Calculated properties

Formula, Space group, Method, Electronic density of states at the Fermi level N(EF) [per eV per atom]
Al₃Fe₁₄Dy₂, R3̄m, r2SCAN, 0.85
Y2Zn2Se, R-3m, r2SCAN, 0.76
La2YAu2Zn2Si4, Immm, r2SCAN, 0.37
TiMnIr2, P4/mmm, r2SCAN, 0.31